First-principles data

RbCdCl3 [Pnma], S on Cl's site, site 4c at 0.47 0.25 0.1, in the growth that favours it most by r2SCAN+rVV10 with HSE06 band edges => charge-state +3 formation energy (E$_F$ at the VB maximum) -1.54 eV, charge-state +2 formation energy (E$_F$ at the VB maximum) -0.66 eV, charge-state +1 formation energy (E$_F$ at the VB maximum) -0.21 eV, charge-state 0 formation energy (E$_F$ at the VB maximum) 1.40 eV, charge-state -1 formation energy (E$_F$ at the VB maximum) 3.39 eV
BaSr2As2 [P-3m1], Ba on Sr's site, in the growth that favours it most by r2SCAN+rVV10 with HSE06 band edges => charge-state +1 formation energy (E$_F$ at the VB maximum) 0.17 eV, charge-state 0 formation energy (E$_F$ at the VB maximum) 0.28 eV, charge-state -1 formation energy (E$_F$ at the VB maximum) 2.47 eV
PbSe$_2$ (lead diselenide) [Pa$\bar{3}$], Br$_\text{Se}$ center, in the growth that favours it most by r2SCAN+rVV10 with HSE06 band edges => charge-state -1 formation energy (E$_F$ at the VB maximum) 0.28 eV
ZnBaTe₂O₇ [Ama2], Te vacancy, site 4b at 0.25 0.43 0.25, in the growth that favours it most by r2SCAN with HSE06 band edges (remark: further charges may be stable) => charge-state +2 formation energy (E$_F$ at the VB maximum) 2.60 eV, charge-state +1 formation energy (E$_F$ at the VB maximum) 2.84 eV, charge-state 0 formation energy (E$_F$ at the VB maximum) 4.47 eV
AlAgGe$_2$O$_6$ [C2/c], H$_\text{i}$ center, in equilibrium with the phases into which the crystal would decompose by r2SCAN with HSE06 band edges => charge-state +1 formation energy (E$_F$ at the VB maximum) -0.50 eV, charge-state -1 formation energy (E$_F$ at the VB maximum) 5.17 eV
orthorhombic inverse perovskite Ca$_3$SiO [Pnma], H$_\text{i}$ center, in the growth that favours it most by r2SCAN with HSE06 band edges (remark: further charges may be stable) => charge-state +1 formation energy (E$_F$ at the VB maximum) 0.72 eV, charge-state -1 formation energy (E$_F$ at the VB maximum) 1.87 eV
BeZnSe$_2$ [I$\bar{4}$2d], N$_\text{Se}$ center, in the growth that favours it most by r2SCAN with HSE06 band edges => charge-state +1 formation energy (E$_F$ at the VB maximum) 3.46 eV, charge-state 0 formation energy (E$_F$ at the VB maximum) 3.24 eV, charge-state -1 formation energy (E$_F$ at the VB maximum) 3.34 eV
hexagonal antiperovskite Ba$_3$SbN, Tm$_\text{Ba}$ center, in the growth that favours it most by r2SCAN+rVV10 with HSE06 band edges (remark: further charges may be stable) => charge-state 0 formation energy (E$_F$ at the VB maximum) 1.99 eV